Calculations on tetragonal FeIr4ZnGa2 (space group P4/mmm) with DFT (LDA) (remark: doubtful) yield a magnetocrystalline anisotropy energy (MAE, easy axis positive) of -0.136 meV per atom and a magnetocrystalline anisotropy energy per unit volume (positive values favor an easy axis) of -1.658 MJ/m³.

With r2SCAN+rVV10, we obtain for amorphous In58Ga30Sn12 oxide (remark: a learned potential made the glass; this method failed its lab check; its conductivities tend to be low) a thermal conductivity at 300 K from Allen-Feldman theory of 0.788 W/mK and a thermal diffusivity (300 K) of 0.314 mm²/s.

With DFT-r2SCAN, we obtain for monoclinic ScHf4Al (space group C2/m) a ⟨V_Bader⟩(Sc) of 12.7 Å^3, a ⟨V_Bader⟩(Hf) of 23.0 Å^3 and a ⟨V_Bader⟩(Al) of 22.8 Å^3.

Calculations on an orthorhombic Pt2SnSb(001) slab (space group Pmmn) with RPBE yield an E_ads(H) from RPBE of -0.01 eV.

With r2SCAN+rVV10, we obtain for monoclinic Ba2GaTe4 (space group P21/m) a second-order elastic constant C44 of 15.9 GPa, a second-order elastic constant C55 of 19.3 GPa, a second-order elastic constant C66 of 14.2 GPa, a second-order elastic constant C15 of -10.4 GPa, a second-order elastic constant C25 of 0.7 GPa and a second-order elastic constant C35 of 6.4 GPa.

With DFT-r2SCAN, we obtain for the (001) surface of Hf3SiO8 (space group I-42m) (ending in 2 O over 2 Hf, from the bulk band edges) a conduction band minimum below the vacuum level of 3.0 eV.

Calculations on orthorhombic rubidium peroxide (space group Immm) with DFT-r2SCAN yield a 1D u_rms(Rb) at 298 K of 0.136 Å and a 1D u_rms(O) at 298 K of 0.141 Å.

With a dielectric-dependent hybrid+SOC, we obtain for the junction between β-Ga1.75Al0.25O3 and β-Ga1.25Al0.75O3 grown on β-Ga1.25Al0.75O3(001) (remark: this method failed a lab check: barrier for holes) an E_v(first layer) - E_v(second layer) of 0.0584 eV.

Calculations on Ge2Si (space group I41/amd) (+2% biaxial strain in the (110) plane, other dimensions held) with DFT (LDA) yield an E_strain of 9.636 meV per atom and an average in-plane stress (tensile positive) of 3.482 GPa.

Calculations on tetragonal Ba2LaNbO6 (space group I4/m) with r2SCAN+rVV10 yield an enthalpy of formation of -3.4 eV per atom.

Calculations on monoclinic Sr2NiRhO6 (space group P21/c) with DFT-HSE06 yield a calculated band gap of 1.3 eV.

With r2SCAN+rVV10, we obtain for tetragonal silicon diselenide (space group I-42d) a c_v at 298 K of 0.356 J/g·K.